Computed values

According to r²SCAN, monoclinic CsCrUO6(OH)·H2O (space group P21/c, monoclinic) has a computed direct gap E_g^dir of 2.46 eV and a computed fundamental gap including spin–orbit effects of 2.18 eV. According to r2SCAN0, orthorhombic PdS2 (space group Pbca) (on the r2SCAN structure) has a computed direct gap E_g^dir of 2.81 eV.